{"formula": "Fr2KInBi2", "sg": "Ibam", "xc": "r2SCAN+rVV10", "shortest In–Bi distance [Å]": 3.01, "shortest K–Bi distance [Å]": 3.53, "shortest Fr–Bi distance [Å]": 3.90}
{"formula": "Sr5Ge4", "sg": "C2/m", "xc": "DFT (r2SCAN)", "closest Ge–Ge contact distance [Å]": 2.63, "shortest Sr–Ge distance [Å]": 3.22}
{"formula": "Ca4PtSn3", "sg": "Pmm2", "xc": "DFT (r2SCAN)", "shortest Pt–Sn distance [Å]": 2.65, "closest Sn–Sn contact distance [Å]": 2.89, "shortest Ca–Pt distance [Å]": 3.03, "shortest Ca–Sn distance [Å]": 3.16}
{"formula": "LaGdO2Te", "sg": "I4mm", "xc": "DFT (r2SCAN)", "shortest Gd–O distance [Å]": 2.29, "shortest La–O distance [Å]": 2.37, "shortest Gd–Te distance [Å]": 3.51}
{"formula": "KPbPO4", "sg": "Pnma", "xc": "DFT (r2SCAN)", "shortest P–O distance [Å]": 1.54, "shortest Pb–O distance [Å]": 2.45, "shortest K–O distance [Å]": 2.65}
{"formula": "ScTi2O5", "sg": "Cc", "xc": "r2SCAN+U", "shortest Ti–O distance [Å]": 1.82, "shortest Sc–O distance [Å]": 2.05}
{"formula": "TiNb2", "sg": "I4/mmm", "xc": "DFT (r2SCAN)", "closest Nb–Nb contact distance [Å]": 2.79, "shortest Ti–Nb distance [Å]": 2.87}
{"formula": "Sr3Ir2Ge4", "sg": "C2/m", "xc": "DFT (r2SCAN)", "shortest Ir–Ge distance [Å]": 2.37, "shortest Sr–Ge distance [Å]": 3.33, "shortest Sr–Ir distance [Å]": 3.37}
{"formula": "TlAgSe", "sg": "Pnma", "xc": "DFT (r2SCAN)", "shortest Ag–Se distance [Å]": 2.67, "shortest Tl–Se distance [Å]": 3.25}
{"formula": "YCd3", "sg": "Cmcm", "xc": "DFT (r2SCAN)", "closest Cd–Cd contact distance [Å]": 2.99, "shortest Y–Cd distance [Å]": 3.18}
{"formula": "Zr3Al", "sg": "Pmmn", "xc": "DFT (r2SCAN)", "closest Zr–Zr contact distance [Å]": 3.01, "shortest Zr–Al distance [Å]": 3.03}